First-principles data

| Formula | Symmetry | Method | Result |
|---|---|---|---|
| Y₃Pd₁₂In | No. 123 | r2SCAN | E_hull 8 meV per atom; atomization energy per atom 4.78 eV per atom; density of states at the Fermi energy 0.48 per eV per atom; unrenormalized Sommerfeld coefficient γ_0 18.1 mJ/(mol K²); crystal density 10.19 g/cc |
| Ni₂₁InB₂₀ | No. 221 | r2SCAN | vibrational contribution to the entropy at 50 K 46 J/(mol K); vibrational contribution to the entropy at 100 K 202 J/(mol K); vibrational contribution to the entropy at 200 K 529 J/(mol K); vibrational contribution to the entropy at 298 K 811 J/(mol K); vibrational contribution to the entropy at 600 K 1424 J/(mol K); vibrational contribution to the entropy at 1000 K 1928 J/(mol K) |